We ran r²SCAN+rVV10 on Ag2CdSnS4 [Pm, #6] and found that its partial DOS of Ag 4d states at EF per eV and Ag atom is 0.011, its partial DOS of Cd 4d states at EF per eV and Cd atom is 0.003, its partial DOS of Sn 5s states at EF per eV and Sn atom is 0.002, its partial DOS of Sn 5p states at EF per eV and Sn atom is 0.003 and its partial DOS of S 3p states at EF per eV and S atom is 0.020.
We ran r2SCAN on MnFeSi2 [P4/mmm, #123] and found that its partial DOS of Mn 3d states at EF per eV and Mn atom is 0.92, its partial DOS of Fe 3d states at EF per eV and Fe atom is 0.36 and its partial DOS of Si 3p states at EF per eV and Si atom is 0.080.
When LiPd6Be5 [Immm] is calculated with r2SCAN, the partial DOS of Pd 4d states at EF per eV and Pd atom is 0.19.
When K3Ce3PuS8 [R-3m] is calculated with r²SCAN+rVV10, the partial DOS of Ce 5d states at EF per eV and Ce atom is 0.027, the partial DOS of Ce 4f states at EF per eV and Ce atom is 3.72, the partial DOS of Pu 6d states at EF per eV and Pu atom is 0.008, the partial DOS of Pu 5f states at EF per eV and Pu atom is 3.52 and the partial DOS of S 3p states at EF per eV and S atom is 0.030.